At the r2SCAN+rVV10 level, Rb$_{2}$CdCl$_{2}$F$_{2}$ in I4/mmm shows an rms thermal displacement of F atoms parallel to c at 298 K of 0.155 Å and a 298 K rms displacement ⟨u_⊥c²⟩^(1/2) of fluorine atoms of 0.135 Å.
At the r2SCAN level, Ca2CuAlO5 in Ima2 shows a square root of the a-axis mean-square displacement of Al at 298 K of 0.063 Å, a b-axis RMS displacement of Al at 298 K of 0.066 Å, an rms thermal displacement of Al atoms parallel to c at 298 K of 0.066 Å, a square root of the a-axis mean-square displacement of O at 298 K of 0.084 Å, a b-axis RMS displacement of O at 298 K of 0.079 Å and an rms thermal displacement of O atoms parallel to c at 298 K of 0.088 Å.
At the r2SCAN+U level, Na$_{2}$NiV$_{2}$O$_{4}$F$_{6}$·2H$_{2}$O in P2$_{1}$/c shows a square root of the a-axis mean-square displacement of H at 298 K of 0.207 Å, a b-axis RMS displacement of H at 298 K of 0.260 Å, an rms thermal displacement of H atoms parallel to c at 298 K of 0.186 Å, a square root of the a-axis mean-square displacement of F at 298 K of 0.117 Å, a b-axis RMS displacement of F at 298 K of 0.119 Å and an rms thermal displacement of F atoms parallel to c at 298 K of 0.107 Å.
At the r2SCAN+rVV10 level, Y$_{3}$In$_{3}$HfSe$_{8}$ in R-3m shows an rms thermal displacement of Se atoms parallel to c at 298 K of 0.105 Å and a 298 K rms displacement ⟨u_⊥c²⟩^(1/2) of selenium atoms of 0.097 Å.
At the r2SCAN+rVV10 level, Cs$_{2}$UO$_{2}$Cl$_{4}$ in C2/m shows a square root of the a-axis mean-square displacement of O at 298 K of 0.166 Å, a b-axis RMS displacement of O at 298 K of 0.220 Å, an rms thermal displacement of O atoms parallel to c at 298 K of 0.171 Å, a square root of the a-axis mean-square displacement of Cl at 298 K of 0.169 Å, a b-axis RMS displacement of Cl at 298 K of 0.165 Å and an rms thermal displacement of Cl atoms parallel to c at 298 K of 0.174 Å.
At the r2SCAN level, Mn$_{2}$Hf$_{3}$S$_{8}$ in C2/m shows a square root of the a-axis mean-square displacement of Mn at 298 K of 0.108 Å, a b-axis RMS displacement of Mn at 298 K of 0.108 Å, an rms thermal displacement of Mn atoms parallel to c at 298 K of 0.111 Å, a square root of the a-axis mean-square displacement of Hf at 298 K of 0.100 Å, a b-axis RMS displacement of Hf at 298 K of 0.095 Å and an rms thermal displacement of Hf atoms parallel to c at 298 K of 0.088 Å.
At the r2SCAN level, Ba$_{2}$SrO$_{3}$ in Immm shows a square root of the a-axis mean-square displacement of O at 298 K of 0.107 Å, a b-axis RMS displacement of O at 298 K of 0.111 Å and an rms thermal displacement of O atoms parallel to c at 298 K of 0.106 Å.
At the r2SCAN level, Rb$_{2}$MoO$_{3}$(SeO$_{3}$) in Pnma shows a square root of the a-axis mean-square displacement of Se at 298 K of 0.115 Å, a b-axis RMS displacement of Se at 298 K of 0.161 Å, an rms thermal displacement of Se atoms parallel to c at 298 K of 0.109 Å, a square root of the a-axis mean-square displacement of O at 298 K of 0.131 Å, a b-axis RMS displacement of O at 298 K of 0.151 Å and an rms thermal displacement of O atoms parallel to c at 298 K of 0.140 Å.